Simulation summary

r2SCAN meta-GGA gives CoFe2Sc6 [Immm, No. 71] a magnetic moment per atom of 0.38 μ_B/atom.